compound  space group  theory  result
SiGe3  P-4m2  LAK  conventional cell volume (4 atoms) 92.61 Å³
rock-salt silver bromide  Fm-3m  PBE+D3  conventional cell volume (Z = 4) 192.5 Å³
CoAgCu2  Pmm2  DFT-r2SCAN  conventional cell volume 103.3 Å³; number of atoms in the cell 8; volume per atom 12.92 Å³
YTi2N3  I4/mmm  TM  conventional cell volume (12 atoms) 135.0 Å³; volume per atom 11.25 Å³
Ta2RuCoNi4  Cmmm  SevenNet-l3i5 (machine-learned potential)  conventional cell volume (Z = 2) 205.9 Å³; volume per atom 12.87 Å³
V2PoO7  F222  DFT-r2SCAN  conventional cell volume 1659 Å³; number of atoms in the cell 80
Cs2GeCl5Br  I4mm  DFT-HSE06  conventional cell volume 592.2 Å³; number of formula units Z 2
Cu5ScS4  Pm  DFT-r2SCAN  conventional cell volume (Z = 1) 160.5 Å³; volume per atom 16.05 Å³
SrZr3O6  R32  MACE-MPA-0+D3(BJ) (machine-learned potential)  conventional cell volume (hexagonal axes, Z = 3) 398.1 Å³
In2AlGaN4  Pm  DFT (LDA)  conventional cell volume 101.7 Å³; number of formula units Z 1; volume per atom 12.72 Å³
MoSb2O6  P-1  r2SCAN+rVV10  conventional cell volume (36 atoms) 501.5 Å³
LiZnScO3  Pnma  r2SCAN+rVV10  conventional cell volume (24 atoms) 234.0 Å³